Computed values

Compound, Symmetry, Case, Functional, Remark, Result
σ-AlNb2, -, "neutral aluminum monovacancy (V_Al), 2a position, fractional coordinates 0, 0, 0, aluminum-rich environment", r²SCAN, -, E_f (unrelaxed) 3.72 eV; net magnetic moment change Δμ 0.0 Bohr magnetons
La2O4SeSi, "Pbcm, #57", "neutral selenium monovacancy (V_Se), Se-rich conditions", r²SCAN, -, E_f (unrelaxed) 4.68 eV; net magnetic moment change Δμ 0.0 Bohr magnetons
Al2AsSb, "P-4m2, #115", "neutral arsenic monovacancy (V_As), As-rich conditions", r2SCAN+rVV10, -, E_f (unrelaxed) 4.80 eV
Ti2AlC MAX phase, P63/mmc, "neutral Ti vacancy, Ti-rich", r²SCAN, -, E_f (unrelaxed) 5.80 eV
Ba2Bi2OZn2, "P63/mmc, #194", "neutral barium monovacancy (V_Ba), 2a position, fractional coordinates 0, 0, 0, barium-rich environment", r2SCAN+rVV10, -, E_f (unrelaxed) 3.94 eV
AgS3Ta, "Cmcm, #63", "neutral tantalum monovacancy (V_Ta), Ta-rich conditions", r²SCAN, -, E_f (unrelaxed) 8.20 eV; net magnetic moment change Δμ 0.0 Bohr magnetons
ZrFe6Ge4, R-3m, "neutral Fe vacancy, Fe-rich", r²SCAN, -, E_f (unrelaxed) 1.17 eV; net magnetic moment change Δμ 3 Bohr magnetons
AgInTe2, I-42d, "neutral In vacancy, In-rich", r2SCAN+rVV10, -, E_f (unrelaxed) 3.46 eV
SbTa3, "Pm-3n, #223", "neutral tantalum monovacancy (V_Ta), Ta-rich conditions", r²SCAN, -, E_f (unrelaxed) 2.73 eV; net magnetic moment change Δμ 0.0 Bohr magnetons
LaZnGa, P63/mmc, "neutral La vacancy, La-rich", r²SCAN, "Another defect let the crystal relax to a form that is 20 meV per atom lower, so the crystal is unstable at 0 K, and these numbers are for the undistorted form", E_f (unrelaxed) 3.57 eV
Ni7PdSi8, "P-1, #2", "neutral silicon monovacancy (V_Si), 2i site at (0.21, 0.62, 0.13), Si-rich conditions", r²SCAN, -, E_f (unrelaxed) 1.55 eV; net magnetic moment change Δμ 0.0 Bohr magnetons
InO3Y, "P63cm, #185", "neutral yttrium monovacancy (V_Y), 2a position, fractional coordinates 0, 0, 0, yttrium-rich environment", r²SCAN, -, E_f (unrelaxed) 16.13 eV; net magnetic moment change Δμ 1 Bohr magnetons
Ba3F2N2Sr, "Cm, #8", "neutral nitrogen monovacancy (V_N), 2a position, fractional coordinates 0.61, 0, 0.87, nitrogen-rich environment", r²SCAN, -, E_f (unrelaxed) 2.99 eV
orthorhombic Cu2GeSe3, "Imm2, #44", "neutral copper monovacancy (V_Cu), Cu-rich conditions", r²SCAN, -, E_f (unrelaxed) 0.44 eV; net magnetic moment change Δμ 0.0 Bohr magnetons
B4RhY, "Pbam, #55", "neutral boron monovacancy (V_B), Wyckoff site 4h, x = 0.11, y = 0.55, z = 0.5, boron-rich growth", r²SCAN, -, E_f (unrelaxed) 1.54 eV; net magnetic moment change Δμ 0.0 Bohr magnetons
CrB4, Pnnm, "neutral Cr vacancy, Cr-rich", r²SCAN, -, E_f (unrelaxed) 4.77 eV; net magnetic moment change Δμ 0.0 Bohr magnetons
CaCTeO5, Pbca, "neutral Ca vacancy, Ca-rich", r²SCAN, -, E_f (unrelaxed) 12.01 eV; net magnetic moment change Δμ 2 Bohr magnetons
orthorhombic perovskite H3MgNa, -, "neutral sodium monovacancy (V_Na), Na-rich conditions", r²SCAN, -, E_f (unrelaxed) 3.66 eV
Mg4N4Ti, "P-1, #2", "neutral magnesium monovacancy (V_Mg), 2i site at (0.25, 0.74, 0.5), Mg-rich conditions", r²SCAN, -, E_f (unrelaxed) 6.47 eV; net magnetic moment change Δμ 0.0 Bohr magnetons
Cu3Au-type Ir3V, -, "neutral iridium monovacancy (v_Ir), Ir-rich conditions", r²SCAN, -, E_f (unrelaxed) 3.16 eV; net magnetic moment change Δμ 0.0 Bohr magnetons
D023 MnPd3, I4/mmm, "neutral Mn vacancy, Mn-rich", r²SCAN, -, E_f (unrelaxed) 2.76 eV; net magnetic moment change Δμ 3.9 Bohr magnetons
B4VY, "Pbam, #55", "neutral yttrium monovacancy (v_Y), Y-rich conditions", r²SCAN, -, E_f (unrelaxed) 6.19 eV; net magnetic moment change Δμ 0.0 Bohr magnetons
AlGeLa, "I41md, #109", "neutral germanium monovacancy (V_Ge), Ge-rich conditions", r²SCAN, ends as Al on Ge's site beside a vacancy of Al, E_f (unrelaxed) 2.62 eV
Ge2MgY2, "P4/mbm, #127", "neutral germanium monovacancy (V_Ge), Ge-rich conditions", r²SCAN, -, E_f (unrelaxed) 2.66 eV